DFT results

With MACE-MPA-0 (machine-learned potential), we obtain for AgLi2Pt9 (space group #164) a unit-cell volume (12 atoms) of 179.6 Å³.
Calculations on Ru2CrVN4 (space group #156) with SevenNet-l3i5 (machine-learned potential) (remark: doubtful: it relaxed to a cell whose proportions differ from the given one's by over 8%) yield a unit cell volume of 82.02 Å³ and a number of formula units Z of 1.